- Sr3Mg2Cu2Sb4 [P-3m1], (0001) surface, ending in Mg over Sb, from the bulk band edges: r2SCAN+rVV10 surface electron affinity 2.61 eV
- Na2Cu2PuSe4 [C2/m, No. 12]: DFT-r2SCAN energy of formation -1.12 eV per atom
- SrCa3O4 [Pm-3m, No. 221], valence-band holes: HSE06 + spin-orbit coupling Seebeck coefficient at 600 K (doping 1e+18 per cm³) 785 μV/K, Seebeck coefficient at 600 K (doping 1e+19 per cm³) 587 μV/K, Seebeck coefficient at 600 K (doping 1e+20 per cm³) 392 μV/K, Seebeck coefficient at 600 K (doping 1e+21 per cm³) 210 μV/K
- interface between W3Mg and Al2O3: r2SCAN with HSE06 band edges (remark: a learned potential made the glass; doubtful) hole barrier 4.864 eV
- 4H-SiC, pair made of a C-on-Si antisite and a vanadium atom occupying a Si lattice site: DFT-HSE06 (remark: shallow levels aren't counted) highest stable charge 1 e, lowest stable charge -1 e
- Hf6TeSe3 [Amm2, No. 38], +1.5% (001) biaxial strain: rVV10 lowest optical phonon at the zone centre (negative if imaginary) 62.70 cm⁻¹
- Na2ZnGeO4 [Pc]: py-sc-fermi, on r2SCAN's energies with HSE06's band edges (remark: for the dopant alone) log10 of the free electrons per cm³ at 300 K 5.2, Fermi level at 300 K, below the conduction-band bottom 0.81 eV
- Rh5PtAl6 [Cmmm, No. 65]: MS0 energy of formation -1.20 eV per atom
- AgCd3Br8 [C2/m, No. 12]: r2SCAN+rVV10 exfoliation energy 13.2 meV/Å², exfoliation energy 60 meV/atom, layer ionisation energy 6.97 eV, layer electron affinity 6.84 eV
- YVO4 [Cmcm, No. 63], native Y interstitial (Y_i), at the chemical potential limit most favorable to the defect: r2SCAN with HSE06 band edges (remark: further charges may be stable) formation energy with Fermi level at valence band top (charge +3) -8.01 eV, formation energy with Fermi level at valence band top (charge +2) -4.83 eV
- α-Pt2Si(112)/tetragonal AlGaAs2(100) [zincblende (110)] stack: r2SCAN+rVV10 shortest distance across 2.44 Å, interface dipole 0.70 eV
- Al2TiO5 [Cmc21, No. 36], valence-band holes: r2SCAN + spin-orbit coupling Seebeck coefficient at 300 K (doping 1e+18 per cm³) 722 μV/K, Seebeck coefficient at 300 K (doping 1e+19 per cm³) 524 μV/K, Seebeck coefficient at 300 K (doping 1e+20 per cm³) 331 μV/K, Seebeck coefficient at 300 K (doping 1e+21 per cm³) 167 μV/K
- BaCaSe2 [R-3m, No. 166]: DFT-r2SCAN volume 31.2 Å³ per atom
- BaSr2Hf3O9 [P4/mmm, No. 123], neutral vacancy on the Hf sublattice (V_Hf) (site 2 of 2), 30-atom simulation cell: B3LYP calculated widest gap near the Fermi level 3.444 eV, calculated gap between filled and empty levels 1.107 eV, net spin moment of the cell 4 μB, largest spin moment on one atom 0.636 μB
- Ti3TaIr12 [P4/mmm, No. 123]: DFT-r2SCAN unscreened plasma energy of free electrons 5.52 eV, least unscreened plasma energy over polarisations 5.27 eV, sunlight absorbed by an opaque piece 39 %, daylight through a 10 nm film 9 %, width of hyperbolic range 0.00 eV, mean interband ε2 from 800 to 2500 nm 30
- Tl3SCl [C2/m], Ca substituting for Tl (next to 3 S), 1 in 18: DFT (LDA) (remark: doubtful: it includes the strain energy of another functional's geometry) substitution energy -2.27 eV
- Ca2CdSeO6 [R-3, No. 148]: CHGNet 0.3.0+D3(BJ) (machine-learned potential) lowest optical phonon at the zone centre (negative if imaginary) 88.42 cm⁻¹
- TbIrGa3 [Pnma]: DFT-r2SCAN (remark: 4f levels left out) calculated band gap 0.00 eV
- CuFeCm2O6 [P21/c, No. 14]: r2SCAN+U sizes of spin moments (with spin-orbit coupling, Cu) 0.86 μB, sizes of spin moments (with spin-orbit coupling, Fe) 3.78 μB, sizes of spin moments (with spin-orbit coupling, Cm) 6.19 μB, net spin moment (with spin-orbit coupling) 3.00 μB per formula unit
- Y12Fe2Ni2GaPb [Immm, No. 71]: DFT-r2SCAN net moment 0.00 μB per atom
- Ag2Ga2Te3Se [C2, No. 5], H at an interstitial site (H_i), at the chemical potential limit most favorable to the defect: r2SCAN+rVV10 with HSE06 band edges formation energy with Fermi level in mid gap 1.73 eV
- ilmenite-type ZnGeO3 [R-3, No. 148], Li atom occupying a Zn lattice site (Li_Zn): r2SCAN with HSE06 band edges zero phonon line (electron capture at charge 0) 3.48 eV, relaxation energy (electron capture at charge 0) 1.18 eV, mean phonon energy (electron capture at charge 0) 59 meV, lower bound on the Huang Rhys factor (electron capture at charge 0) 19.9, classical barrier to nonradiative capture (electron capture at charge 0) 1.13 eV, emission peak if radiative (electron capture at charge 0) 2.31 eV
- AgRu [P4/mmm], on the lattice of AgCu: WC density of states within about 0.2 eV of the Fermi level 1.438 states/eV per atom, mean Fermi velocity 3.424 10⁵ m/s
- KSrCrCl6 [P-31c, No. 163]: r2SCAN+U+rVV10 electrons per atom (filled shells, K 3p) 6.0, band centre from the valence band top (filled shells, K 3p) -11.22 eV, electrons per atom (filled shells, Cr 3d) 4.4, band centre from the valence band top (filled shells, Cr 3d) -1.81 eV, electrons per atom (filled shells, Cl 3p) 5.6, band centre from the valence band top (filled shells, Cl 3p) -1.41 eV
- UPd5Al2 [I4/mmm, No. 139]: DFT-r2SCAN wavelength (dip in reflectance) 620 nm, reflectance (dip in reflectance) 44 %
- rhombohedral Cs2O(0001) with a tetragonal Ba2Nb5O9(001) overlayer: r2SCAN+rVV10 with HSE06 band edges (remark: this method failed a lab check: a barrier's change between two metals on one substrate) electron barrier 1.65 eV, hole barrier 0.613 eV
- AgF2 [I4/mcm, No. 140]: DFT-r2SCAN elastic constant (C11) 83.3 GPa, elastic constant (C12) 44.5 GPa, elastic constant (C13) 54.1 GPa, elastic constant (C33) 111 GPa, elastic constant (C44) 14.9 GPa, elastic constant (C66) 21.1 GPa
- C5A3 (Ca5Al6O14): DFT-r2SCAN electron mass (along b) 0.44 m_e, electron mass (along a) 0.45 m_e, electron mass (along c) 0.48 m_e
- Pd3Au2In2 [R-3m]: DFT-r2SCAN bulk modulus 114 GPa
- SrZn11 [I41/amd, No. 141], Hg atom occupying a Zn lattice site (Hg_Zn) (site 1 of 3), 1 out of 22: N12 density of states within about 0.4 eV of the Fermi level 0.204 states/eV per atom
- HfZr3C [Pm-3m, No. 221]: DFT-HSE06 density of states within about 0.2 eV of the Fermi level 0.997 states/eV per atom
- NbSeI [R3m, No. 160]: r2SCAN+rVV10 effective density of valence states at 300 K 1e+21 per cm³, distance to the next valence band of its spin 0.00 eV, distance to the valence top of the other spin 0.22 eV